Calculated properties

compound & space group & theory & remark & B/G & speed of longitudinal sound waves [km s⁻¹] & shear wave velocity [km s⁻¹] & Debye sound velocity v$_{D}$ [km s⁻¹] & Debye temp. [K] & minimum lattice thermal conductivity [W m⁻¹ K⁻¹] \\
\hline
Ba8IrPt3 & R-3m & r²SCAN+rVV10 & metallic, and in good metals electrons carry most of the heat & 2.24 & 2.01 & 1.06 & 1.19 & 100 & 0.19 \\
rhombohedral GeAs$_{2}$Te$_{4}$ & R$\bar{3}$m & r²SCAN+rVV10 & - & 1.42 & 3.50 & 2.11 & 2.33 & 230 & 0.47 \\
monoclinic Mg$_{3}$Ni$_{7}$As$_{4}$ & C2/m & r²SCAN & metallic, and in good metals electrons carry most of the heat & 3.03 & 5.28 & 2.53 & 2.84 & 353 & 1.0 \\
trigonal magnesium thiochromite & P$\bar{3}$m1 & r²SCAN+rVV10 & - & 1.48 & 5.45 & 3.25 & 3.59 & 413 & 0.99 \\
tetragonal cesium tetraperoxotantalate & I$\bar{4}$2m & r²SCAN & - & 2.50 & 3.03 & 1.55 & 1.73 & 193 & 0.48 \\
Ca3ZrSi2O9 & P21/c & r²SCAN & - & 1.97 & 7.38 & 4.06 & 4.53 & 573 & 1.6 \\
orthorhombic Sc$_{3}$Se$_{2}$S & Immm & r²SCAN & metallic, and in good metals electrons carry most of the heat & 1.81 & 5.82 & 3.28 & 3.65 & 404 & 0.95 \\
rhombohedral PtSn$_{3}$S$_{8}$ & R$\bar{3}$m & r²SCAN+rVV10 & - & 1.55 & 3.72 & 2.19 & 2.43 & 256 & 0.57 \\
monoclinic La$_{4}$CoNi & P2$_{1}$/m & r²SCAN & metallic, and in good metals electrons carry most of the heat & 3.23 & 2.97 & 1.39 & 1.56 & 151 & 0.34 \\
trigonal SrRhAsO$_{6}$ & P312 & r²SCAN & - & 2.28 & 5.94 & 3.13 & 3.50 & 441 & 1.2 \\
tetragonal CoRu$_{2}$Ga$_{3}$ & P4/mmm & r²SCAN & metallic, and in good metals electrons carry most of the heat & 2.02 & 5.75 & 3.14 & 3.50 & 444 & 1.2 \\
BaCoGa2 & Cmcm & r²SCAN & metallic, and in good metals electrons carry most of the heat & 1.82 & 3.68 & 2.07 & 2.30 & 242 & 0.54 \\
rhombohedral AuRhF$_{6}$ & R$\bar{3}$ & r²SCAN & - & 2.20 & 3.32 & 1.77 & 1.97 & 250 & 0.69 \\
trigonal SrZr(PO$_{4}$)$_{2}$ & P$\bar{3}$m1 & r²SCAN & - & 1.72 & 6.18 & 3.53 & 3.93 & 485 & 1.3 \\
triclinic CaCoO$_{3}$ & P$\bar{1}$ & r²SCAN+U & - & 1.87 & 5.71 & 3.19 & 3.55 & 471 & 1.3 \\
Ca3Ag3Sb2P & P-62m & r²SCAN & metallic, and in good metals electrons carry most of the heat & 1.68 & 4.31 & 2.48 & 2.76 & 287 & 0.63 \\
BaSrAs2 & P-62m & r²SCAN+rVV10 & - & 1.81 & 3.91 & 2.20 & 2.45 & 227 & 0.45 \\
tetragonal Ca$_{2}$CoSn$_{8}$ & P4/mmm & r²SCAN & metallic, and in good metals electrons carry most of the heat & 2.08 & 3.57 & 1.94 & 2.16 & 221 & 0.49 \\
orthorhombic Sc$_{5}$HfAl$_{2}$ & Pbam & r²SCAN & metallic, and in good metals electrons carry most of the heat & 1.40 & 5.57 & 3.37 & 3.72 & 398 & 0.88 \\
monoclinic Pd$_{8}$AlSi$_{2}$ & C2/m & r²SCAN & metallic, and in good metals electrons carry most of the heat & 4.31 & 4.79 & 2.02 & 2.28 & 279 & 0.83 \\
tetragonal C$_{12}$H$_{12}$Ag$_{2}$N$_{8}$Zn & P$\bar{4}$2$_{1}$c & r²SCAN+rVV10 & - & 2.11 & 3.90 & 2.11 & 2.35 & 316 & 0.92 \\
triclinic C$_{26}$H$_{38}$CuN$_{4}$O$_{8}$ & P1 & r²SCAN+rVV10 & - & 2.75 & 3.78 & 1.87 & 2.10 & 302 & 0.98 \\
orthorhombic HfNb$_{2}$Fe & Cmcm & r²SCAN & metallic, and in good metals electrons carry most of the heat & 3.23 & 4.64 & 2.17 & 2.44 & 281 & 0.75 \\
cubic magnesium telluride & Fm$\bar{3}$m & r²SCAN+rVV10 & - & 1.47 & 4.51 & 2.70 & 2.99 & 300 & 0.63 \\
tetragonal Y$_{5}$Rh$_{2}$Au & I4/mcm & r²SCAN & metallic, and in good metals electrons carry most of the heat & 4.03 & 3.68 & 1.59 & 1.79 & 184 & 0.45 \\
monoclinic Ta$_{2}$PdSe$_{6}$ & C2/m & r²SCAN+rVV10 & metallic, and in good metals electrons carry most of the heat & 2.00 & 2.99 & 1.64 & 1.83 & 193 & 0.44 \\
monoclinic C$_{4}$H$_{10}$CaN$_{2}$O$_{10}$ & C2/c & r²SCAN+rVV10 & - & 2.37 & 4.83 & 2.51 & 2.81 & 401 & 1.3 \\
monoclinic Y$_{6}$AgS$_{5}$ & C2/m & r²SCAN & metallic, and in good metals electrons carry most of the heat & 1.83 & 5.48 & 3.08 & 3.43 & 365 & 0.83 \\
tetragonal Lu$_{5}$Ga$_{3}$O & I4/mcm & r²SCAN & metallic, and in good metals electrons carry most of the heat & 1.29 & 4.08 & 2.52 & 2.78 & 298 & 0.66 \\
La5Y3 & Pmmm & r²SCAN & metallic, and in good metals electrons carry most of the heat & 1.52 & 3.07 & 1.82 & 2.01 & 181 & 0.34 \\
Ca2TaVO6 & P-1 & r²SCAN+U & - & 1.77 & 7.30 & 4.14 & 4.61 & 604 & 1.7 \\
tetragonal Ca$_{2}$Zn$_{3}$Ga$_{5}$ & P$\bar{4}$m2 & r²SCAN & metallic, and in good metals electrons carry most of the heat & 2.13 & 4.37 & 2.35 & 2.62 & 293 & 0.71 \\